B27 FeB
functional: r²SCAN
volume of the unit cell: 64.96 Å³
number of atoms in the cell: 8

ordered GaSb0.8As0.2 (#160)
functional: DFT-LDA
unit cell volume (hexagonal axes, 30 atoms): 800.4 Å³
volume per atom: 26.68 Å³

antifluorite Li2Te
functional: RPBE
unit-cell volume: 288.1 Å³
number of formula units Z: 4

Sc8In2AlGa (#44)
functional: MACE-MPA-0 (machine-learned potential)
cell volume V: 533.3 Å³
number of formula units Z: 2
volume per atom: 22.22 Å³

pyrochlore Y2Pt2O7
functional: r²SCAN
cell volume V (Z = 8): 1057 Å³

Tl2PdF3I (#38)
functional: HSE
volume of the unit cell (Z = 2): 338.5 Å³

RuNbO4 (#109)
functional: r²SCAN
cell volume (24 atoms): 268.1 Å³

Sn3C (#164)
functional: r²SCAN
unit cell volume (8 atoms): 192.1 Å³
volume per atom: 24.01 Å³

TiF4 (#113)
functional: r²SCAN+U+rVV10
conventional cell volume: 122.2 Å³
number of atoms in the cell: 10

Sr3NiO5 (#12)
functional: r²SCAN+U
unit cell volume: 564.5 Å³
number of formula units Z: 4
volume per atom: 15.68 Å³

Sr7Al12ReO24Se2 (#160)
functional: r²SCAN
unit cell volume (hexagonal axes, 138 atoms): 2378 Å³

Cd2BeSSe2 (I-4m2)
functional: SevenNet-l3i5 (machine-learned potential)
volume of the unit cell: 290.4 Å³
number of formula units Z: 2

Ga2SeS (P-6m2)
functional: PBE+D3(BJ)
unit cell volume: 185.9 Å³
number of formula units Z: 2

Hg2ZnSeTe2 (#8)
functional: Stillinger-Weber (force field)
unit cell volume (Z = 2): 358.7 Å³
volume per atom: 29.89 Å³

AuGa3As2Se2 (P-4m2)
functional: r²SCAN
volume of the unit cell (8 atoms): 189.9 Å³
volume per atom: 23.74 Å³

Cd3In (#221)
functional: DFT-LDA
volume of the unit cell: 83.35 Å³
number of atoms in the cell: 4

LaCN2F (#63)
functional: r²SCAN
unit-cell volume: 264.6 Å³
number of formula units Z: 4

InBPSb (P3m1)
functional: GGA-PBE
cell volume (Z = 1): 89.06 Å³
volume per atom: 22.26 Å³

Ca4AsCl5 (R-3m)
functional: r²SCAN
cell volume (hexagonal axes, 120 atoms): 3290 Å³

CsRbHg3Sn2S8 (P1)
functional: HSE
remark: doubtful: it relaxed to a cell whose proportions differ from the given one's by over 8%
unit cell volume (15 atoms): 482.3 Å³
volume per atom: 32.15 Å³

Ta2W2O11 (#166)
functional: MACE-MPA-0+D3(BJ) (machine-learned potential)
cell volume (hexagonal axes): 736.2 Å³
number of atoms in the cell: 45
volume per atom: 16.36 Å³

Rb3CeBi2S6 (#12)
functional: r²SCAN+rVV10
cell volume V: 690.7 Å³
number of atoms in the cell: 24

MgLa2Al (#123)
functional: r²SCAN
conventional cell volume (4 atoms): 118.5 Å³

AgAlO2 (P63/mmc)
functional: r²SCAN
cell volume (8 atoms): 87.97 Å³
volume per atom: 11.00 Å³